Computed values

TaPd9Sb2 (P4/mmm) by r2SCAN → density of states at the Fermi level 0.68 per eV per atom
Ca3OsN3 (P63/m) by r2SCAN → density of states at the Fermi level 0.26 per eV per atom
ordered Hf0.5Ti0.5Zn3 (P-6m2, #187) by r2SCAN → density of states at the Fermi level 0.51 per eV per atom
SnNb2Ti (P4_2/mmc, #131) by r2SCAN → density of states at the Fermi level 1.15 per eV per atom